First-principles data

Q: What does r2SCAN+SOC give for Ni2PdPt8 in #12?
A: The magnetic hardness parameter is 3.58, the theoretical limit of the magnetic energy product (BH)_max is 21 kJ/m³ and the magnetic polarization J (spin only) is 0.32 T.

Task: estimate the r²SCAN result for Ti6VMn2 in #12.
Answer: zz component of the V electric-field-gradient tensor in its principal axis system 1.39 ×10²¹ V/m², electric field gradient asymmetry η at the vanadium nucleus 0.39, magnitude of CQ(V) 1.75 MHz, maximum vanadium nuclear quadrupole resonance (NQR) frequency 0.369 MHz, zz component of the Mn electric-field-gradient tensor in its principal axis system -0.66 ×10²¹ V/m² and electric field gradient asymmetry η at the manganese nucleus 0.39

Task: estimate the r²SCAN result for Li5ReO6 in #12.
Answer: energy spacing of the two uppermost valence bands 0.02 eV

Task: estimate the r2SCAN with HSE06 band edges result for a Li interstitial defect (Li_i) in Ag3PSe4 in #31 (in the growth that favours it most) (remark: further charges may be stable).
Answer: defect formation energy of the +1 charge state for EF at the valence band edge 0.13 eV

Q: What does r²SCAN give for Pd7AuAs2 in I4/mmm?
A: The modulus of elasticity in shear is 36 GPa and the elastic modulus is 100 GPa.

Task: estimate the PET-OMAD-S (machine-learned potential) result for Ni3Pd3Sn2 in #11 (+1.5% shear strain between [001] and [010]).
Answer: strain energy per atom 0.575 meV atom⁻¹ and tangential stress 0.872 GPa

Q: What does r2SCAN with the coupling to phonons give for Zr2NiGe2 in #12?
A: The linear specific heat coefficient γel (r2SCAN, incl. any SOC correction) is 12.50 mJ/(mol K²).

Q: What does r²SCAN give for SnTa3S6 in #193?
A: The zz component of the Sn electric-field-gradient tensor in its principal axis system is -1.29 ×10²¹ V/m², the electric field gradient asymmetry η at the tin nucleus is 0.00, the zz component of the S electric-field-gradient tensor in its principal axis system is 2.80 ×10²¹ V/m², the electric field gradient asymmetry η at the sulfur nucleus is 0.51, the magnitude of CQ(S) is 4.69 MHz and the maximum sulfur nuclear quadrupole resonance (NQR) frequency is 2.45 MHz.